GAM predicts that orthorhombic Zn2TaN3 in Cmc21 (remark: doubtful: it includes the strain energy of another functional's geometry) has a formation enthalpy of -0.1 eV/atom.
Slack's formula on r2SCAN+rVV10's elastic constants predicts that tetragonal ZnBeTe2 in I-42d has a κ_lat at 300 K from Slack's equation of 5.72 W/(m K).
r2SCAN+rVV10 gives monoclinic SnGe2F6 in C2/c a distance between the nearest germanium and fluorine atoms of 1.83 angstrom and a distance between the nearest tin and fluorine atoms of 2.18 angstrom.
r2SCAN with HSE06 band edges gives a nitrogen atom occupying an oxygen lattice site (N_O) in trigonal ScAlTeO6 in P-31c an emission bandwidth at 300 K for hole capture by a center of charge -1 of 0.69 eV.
DFT-PBEsol gives cubic Ba2ZrTiO6 in Fm-3m an atomic volume of 13 Å^3/atom.
hybrid DFT (HSE06) gives a manganese atom occupying a vanadium lattice site (Mn_V) in A15-type V3Ge (1 of 24 replaced) (remark: doubtful: the cell isn't fully relaxed) a near-Fermi-level density of states (DOS, window half-width ≈ 0.4 eV) of 0.780 states/eV per atom.
LDA (VWN) gives tetragonal ordered Ta2Mo0.5W2.5 in P4/mmm a near-Fermi-level density of states (DOS, window half-width ≈ 0.2 eV) of 0.517 states/eV per atom.
PET-OMat-S (machine-learned potential) predicts that V2Al in Cmcm (at 6 GPa) has a softest optical mode frequency at q = 0 (negative if unstable) of 150.5 cm^-1.
r2SCAN+rVV10 predicts that rhombohedral ZrSnO3 in R-3 has a frequency of the highest phonon mode of 678 cm^-1, a frequency of the highest longitudinal optical (LO) mode at the Γ point of 677 cm^-1, an average phonon frequency of 313 cm^-1, a TD derived from the average phonon frequency of 600 K, a largest gap in the vibrational density of states (VDOS) of 9 cm^-1 and a ZPVE of 58.2 meV atom⁻¹.
r2SCAN+SOC gives holes in CsSmS2 in R-3m a maximum S²σ/τ at 300 K of 9.9 ×10¹⁰ W/(m K² s), a maximum S²σ/τ at 600 K of 32 ×10¹⁰ W/(m K² s) and a maximum S²σ/τ at 900 K of 52 ×10¹⁰ W/(m K² s).
r2SCAN with HSE06 band edges predicts that a sulfur atom occupying a fluorine lattice site (S_F) in rhombohedral ordered Ga0.5Al0.5F3 in R-3 (in the growth environment that most promotes this defect) (remark: further charges may be stable) has a formation energy with the Fermi level at midgap of 3.08 eV.
hybrid DFT (HSE06) gives the complex formed by an iron atom occupying a gallium lattice site and interstitial hydrogen (Fe_Ga–H_i) in monoclinic Ga2O3 a transition level ε(+/2+) measured from the VBM of 0.31 eV, a transition level ε(+/2+) measured down from the CBM of 3.87 eV, a transition level ε(0/+) measured from the VBM of 3.12 eV and a transition level ε(0/+) measured down from the CBM of 1.07 eV.
hybrid DFT (HSE06) predicts that AuPd3 in Cmmm (at 1.5 GPa) has an atomic volume of 15 Å^3/atom.
DFT (r2SCAN) gives CdHg3Te4 in Amm2 a softest optical mode frequency at q = 0 (negative if unstable) of 16.33 cm^-1.
Measurements on the interface of Si with InAs find a valence band offset of 0.15 eV (Si's edge is the higher, (110) face, amorphous Si on InAs(110), photoemission). r2SCAN+rVV10 with HSE06 band edges predicts that F-43m InAs(110) on Fd-3m Si(110), fit 2 has a VBO (InAs relative to Si) of -0.328 eV and a CBO (InAs relative to Si) of -1.15 eV.
In experiments on Zn2SiO4 (willemite, R-3), the band gap is 5.4 eV. PBE0 predicts that tetragonal Zn2SiO4 in I-42m has a calculated direct band gap of 5.863 eV.
r2SCAN with HSE06 band edges predicts that a lanthanum atom occupying an yttrium lattice site (La_Y) in A-type Y2O3 in P-3m1 has a full width at half maximum of the emission band at 300 K for electron capture at charge +1 of 0.74 eV.
PET-OMat-S (machine-learned potential) gives L12 Pt3Ag in Pm-3m a softest optical mode frequency at q = 0 (negative if unstable) of 109.7 cm^-1.
HSE06+SOC gives Ga0.0625Al0.9375P/AlP0.6875As0.3125, pseudomorphic on GaP(110) a CBO (AlP0.6875As0.3125 relative to Ga0.0625Al0.9375P) of -0.049 eV, a VBO (Ga0.0625Al0.9375P relative to AlP0.6875As0.3125) of -0.268 eV, a calculated energy gap of Ga0.0625Al0.9375P of 2.192 eV and a calculated energy gap of AlP0.6875As0.3125 of 1.875 eV.
r2SCAN+rVV10 predicts that orthorhombic GeSi2Te5 in Cmcm has an atomic volume of 33 Å^3/atom.
hybrid DFT (HSE06) gives the complex formed by a substitutional arsenic impurity and a substitutional bismuth impurity (As_Ge–Bi_Ge) in diamond-cubic Ge in Fd-3m a metastable transition level ε(+/2+) measured from the VBM of 0.43 eV, a metastable transition level ε(+/2+) measured down from the CBM of 0.32 eV, a metastable transition level ε(0/+) measured from the VBM of 0.20 eV and a metastable transition level ε(0/+) measured down from the CBM of 0.54 eV.
DFT-PBEsol predicts that orthorhombic Co3Rh3Pt2 in Pmm2 (constrained to the Fe3Co3Pt2 lattice) has a net magnetic moment μ of 0.9 Bohr magnetons per atom.
DFT (r2SCAN) predicts that Ba3Yb2O5Te in P4/mmm has an electron band mass of 14.00 m_0.
hybrid DFT (HSE06) gives orthorhombic NaCuTiS3 in Pnma a calculated band-gap energy of 1.0 eV.
hybrid DFT (HSE06) gives chalcopyrite CuGaTe2 in I-42d (+3% uniaxial strain along [100]) an atomic volume of 28 Å^3/atom.
optB88-vdW gives monoclinic V3MoB4 in Pm a near-Fermi-level density of states (DOS, window half-width ≈ 0.4 eV) of 0.388 states/eV per atom.
r2SCAN+D4 gives Sb3AsTe6 in Cm an energy cost of exfoliation per unit area (ΔE_exf) of 16.8 meV/Å², an ionisation energy of a free-standing layer of 4.91 eV, an areal magnetization of an isolated monolayer of 0 μB per nm², a calculated minimum vertical gap of the isolated monolayer minus its band gap of 0.20 eV and a calculated band gap increase from bulk to freestanding monolayer of 0.27 eV.
r2SCAN and r2SCAN+rVV10 predicts that Mg3Sb2 in P-3m1 has a static dielectric constant ε0 of 25.
r2SCAN shifted to the HSE06 gap predicts that ZnAlF5 in Immm has a direct absorption onset at α = 1 μm⁻¹ of 8.54 eV, a calculated absorption onset energy minus bandgap of 0.57 eV, a direct absorption onset at α = 10 μm⁻¹ of 9.05 eV, an absorption coefficient at 589 nm from direct transitions of 0.00 per μm and an ideal solar cell efficiency for a 0.5 μm thick absorber with direct absorption only of 0.0 %.
r2SCAN+rVV10 predicts that Cs2MgSe2 in Ibam has an elastic tensor component C44 of 0.6 GPa, an elastic tensor component C55 of 10.1 GPa and an elastic tensor component C66 of 3.2 GPa.
DFT (r2SCAN) gives SrMg6Ge2 in P4/mmm a L* of 86, a colour parameter a* of -1, a CIELAB b* of -1 and a C* of 1.
DFT (r2SCAN) predicts that tetragonal HfCuGe in I4/mmm has a superconducting critical temperature Tc at μ* = 0.10 of 0.00 K and a superconducting critical temperature Tc at μ* = 0.16 of 0.00 K.